RbZnScBr6 in P312, no. 149
functional: r2SCAN+rVV10
valence-band separation E_v1 − E_v2: 0.00 eV

TlGaBr4 in P2_1/c, no. 14
functional: r2SCAN+rVV10
valence-band separation E_v1 − E_v2: 0.00 eV

Cu3VSe2S2 in Cmm2, no. 35
functional: r²SCAN
valence-band separation E_v1 − E_v2: 0.01 eV

SrLa2Ta2N6 in I4/mmm, no. 139
functional: r²SCAN
valence-band separation E_v1 − E_v2: 0.09 eV